Computed values

Crystal, Space group, Theory, Result
IrLuK2O6, "Fm-3m, #225", DFT (r2SCAN), EFG asymmetry parameter η at the O site 0.05; magnitude of the O quadrupole coupling constant 4.09 MHz; highest nuclear quadrupole resonance frequency of oxygen 1.23 MHz
spinel manganese chromite, -, r²SCAN+U, EFG asymmetry parameter η at the O site 0.00; magnitude of the O quadrupole coupling constant 0.101 MHz; highest nuclear quadrupole resonance frequency of oxygen 0.030 MHz
SrRu4As12, Im-3, DFT (r2SCAN), EFG asymmetry parameter η at the As site 0.56; magnitude of the As quadrupole coupling constant 99.7 MHz; highest nuclear quadrupole resonance frequency of arsenic 52.4 MHz
tyrrellite (Co2CuSe4), -, DFT (r2SCAN), EFG asymmetry parameter η at the Se site 0.00
IrHfBa2O6, "R-3m, #166", DFT (r2SCAN), EFG asymmetry parameter η at the Hf site 0.00
FeCuY2O6, "P21/c, #14", r²SCAN+U, EFG asymmetry parameter η at the Fe site 0.50
VTiLiSe4, "Cm, #8", DFT (r2SCAN), EFG asymmetry parameter η at the V site 0.31; magnitude of the V quadrupole coupling constant 7.51 MHz; highest nuclear quadrupole resonance frequency of vanadium 1.59 MHz
AuNiLaSi2, "I-4m2, #119", DFT (r2SCAN), EFG asymmetry parameter η at the La site 0.00; electric field gradient (EFG) Vzz at nickel nuclei 0.22 ×10²¹ V/m²; EFG asymmetry parameter η at the Ni site 0.00
Pt6RhHf, "P4/mmm, #123", DFT (r2SCAN), EFG asymmetry parameter η at the Hf site 0.00; electric field gradient (EFG) Vzz at rhodium nuclei 2.41 ×10²¹ V/m²; EFG asymmetry parameter η at the Rh site 0.00